DFT results

HSE06 with spin–orbit coupling run on AgCd2AlTe4 in I-42m, n-type carriers finished: maximum S²σ/τ at 300 K = 1.4 ×10¹⁰ W/(m K² s), maximum S²σ/τ at 600 K = 3.7 ×10¹⁰ W/(m K² s), maximum S²σ/τ at 900 K = 7.9 ×10¹⁰ W/(m K² s)
r2SCAN with spin–orbit coupling run on CuSbF6 in Fm-3m, electrons (remark: The undoped crystal's own electrons and holes change the coefficient by 10 μV/K or more up to 10²⁰ per cm³ at 300 K, up to 10²⁰ at 600 K and up to 10²⁰ at 900 K, and the second set's often at heavier doping and lower temperature too. Those values hang on the overlap, and on giving electrons and holes the same relaxation time. r2SCAN can close a real gap. HSE06 gives these bands a gap of 0.42 eV) finished: Seebeck coefficient (1e+18 cm⁻³ doping, 300 K) = -15 uV/K, Seebeck coefficient (1e+19 cm⁻³ doping, 300 K) = -16 uV/K, Seebeck coefficient (1e+20 cm⁻³ doping, 300 K) = -25 uV/K, Seebeck coefficient (1e+21 cm⁻³ doping, 300 K) = -17 uV/K
r2SCAN+rVV10 run on SrMnZnP in P4/nmm finished: formation energy per atom = -0.64 eV per atom
r2SCAN with independent particles and HSE06's gap, where absorption reaches 1 per μm run on zincblende BSb (remark: by direct transitions alone, 2.57 eV above the indirect gap) finished: E(α = 1 μm⁻¹) = 3.75 eV
PBE0 run on BaBe2ZnB2O6F2 in P-3, at 8 GPa finished: computed lowest direct band-gap energy E_dir = 8.736 eV
DFT (r2SCAN) run on BaNi2Zn in R-3m finished: worst-axis ρ_0λ = 36.8 ×10⁻¹⁶ Ω m²
r2SCAN+rVV10 run on Fr2SnCl4 in I4/mmm finished: E(VB) − E(VB−1) = 2.83 eV
rigid-ion Morse (force field) run on NiAs-type BaO in P63/mmc, +2.4% uniaxial strain along [1-100] finished: elastic strain energy = 2.064 meV atom⁻¹, uniaxial normal stress (compression negative) = 1.363 GPa
DFT (r2SCAN) run on SrLa2Mg9 in R-3m finished: unscreened Drude plasma frequency ħω_p = 3.09 eV, smallest principal value of unscreened ħω_p = 3.03 eV, ħω of the lowest plasmon = 10.25 eV, −ε_1/ε_2 at 633 nm = 0.88, fraction of incident sunlight absorbed by an opaque specimen = 31 %, visible light transmittance of a 10 nm film = 30 %
r2SCAN+rVV10 with HSE06 band edges run on beta-GeSe2 in P21/c, interstitial Se, in the growth that favours it most (remark: further charges may be stable) finished: formation energy with the Fermi level at midgap = 0.65 eV
DFT (r2SCAN) run on MnCoP6 in C2/m finished: magnetization = 0.19 T, degree of spin polarisation at the Fermi energy = -93 %
r2SCAN+rVV10 run on Nd2Bi in I4/mmm finished: unscreened plasma frequency = 2.88 eV, root-mean-square Fermi velocity = 3.54 ×10⁵ m/s, λ × ρ_0 = 23.9 ×10⁻¹⁶ Ω m², ħω_p,min = 1.90 eV, highest plasma frequency ω_p in any direction = 3.26 eV, ρ × λ (best axis) = 19.7 ×10⁻¹⁶ Ω m²